Calculated properties

Y2BiO2(103) [I4/mmm]/TiTc(110) [Pm-3m] interface by r2SCAN+rVV10 → work of separation 2.26 J/m², shortest distance across 2.05 Å, contact potential -0.592 eV
ZnAlAsS (space group #160), free carriers (electrons) by r2SCAN with spin–orbit coupling → highest power factor over relaxation time (300 K) 2.5 ×10¹⁰ W/(m K² s), highest power factor over relaxation time (600 K) 11 ×10¹⁰ W/(m K² s), highest power factor over relaxation time (900 K) 27 ×10¹⁰ W/(m K² s)
CaLaAlGaSi2 (space group C2/m) by vdW-DF3-opt2 → volume 22 Å³/atom
Rh2S3 (space group Pbcn), electrons by r2SCAN with spin–orbit coupling (remark: The undoped crystal's own electrons and holes change the coefficient by 10 μV/K or more up to 10¹⁹ per cm³ at 600 K and up to 10²⁰ at 900 K, and the second set's often at heavier doping and lower temperature too. Those values, of which some even have their sign reversed, hang on the gap, and on giving electrons and holes the same relaxation time. r2SCAN usually makes a gap too narrow) → Seebeck coefficient at 900 K (doping 1e+19 per cm³) -84 μV/K, Seebeck coefficient at 900 K (doping 1e+20 per cm³) -355 μV/K, Seebeck coefficient at 900 K (doping 1e+21 per cm³) -213 μV/K
C6H16Br6N4O4Re (space group #2) by r2SCAN+rVV10 → energy above hull 142 meV/atom, cohesive energy 4.06 eV/atom, density 3.11 g/cm³, formation energy with spin-orbit coupling -0.516 eV/atom
strontium mononitride (space group #12) by PBEsol → volume 21 Å³/atom
InSeH (space group P1) by r2SCAN+D3(BJ) → lowest optical phonon at the zone centre (negative if imaginary) 39.36 cm⁻¹
LaCrH6 (space group #166) by r2SCAN (remark: not the ground state) → bulk modulus 60 GPa
gallium iodate (space group #173), H_{i} defect, in equilibrium with the phases into which the crystal would decompose by r2SCAN with HSE06 band edges → formation energy with Fermi level in mid gap 0.78 eV
Y on ZnSe(001) by r2SCAN with HSE06 band edges (remark: this method failed a lab check: a barrier's change between two contacts on one III–V crystal; this method failed a lab check: a barrier's change between two nitrides or other such compounds on Si or Ge) → electron barrier 0.16 eV, hole barrier 2.13 eV
ThAg2P2 (space group P-3m1) by r2SCAN → mean phonon frequency (Th) 97 cm-1, mean phonon frequency (Ag) 82 cm-1, mean phonon frequency (P) 255 cm-1
BaLaFeTaO6 (space group #82) by PBEsol → volume 13 Å³/atom